First-principles data

We ran DFT-r2SCAN on the (121) surface of BiNbO4 (Pnna) (ending in O over O and 2 O) and found that its surface energy is 0.75 J/m2.

When La4AuBr5 (C2/m, no. 12) is calculated with PET-OMat-S (machine-learned potential), the bulk modulus is 18 GPa.

We ran r²SCAN+D3(BJ) on a 2D slab of Bi2Sb4SeTe8 (Cm, no. 8) (2 monolayers) and found that its cleavage energy is 0.33 J/m2.

We ran DFT-r2SCAN on Sc4InGeC2 (P-6m2) and found that its formation energy is -0.72 eV/atom.

We ran MACE-MPA-0 (machine-learned potential) on TaAg2Cu3 (P4mm, no. 99) and found that its bulk modulus is 114 GPa.

When a Te_{Al} center in amorphous Al0.5N0.5 (mean value for the sites sampled) is calculated with DFT-HSE06 (remark: this method missed its lab check in oxides; a learned potential made the glass; only 3 of 6 sites gave a value), the vertical level above valence band (charge +1 to +2) is -0.27 eV and the vertical level below conduction band (charge +1 to +2) is 3.72 eV.

When amorphous Sb25Se35Te40 is calculated with r²SCAN+rVV10 (remark: a learned potential made the glass), the density is 5.492 g/cm³, the Young's modulus is 18.703 GPa, the mean coordination is 2.443, the mean bond length is 2.726 Å and the formation energy is -0.048 eV/atom.

When F-43m ZnTe(111)A on P-3m1 Ag2BaS2(0001), fit 2 is calculated with r²SCAN+rVV10 with HSE06 band edges, the valence offset (film less substrate) is 1.05 eV and the conduction offset (film less substrate) is 1.10 eV.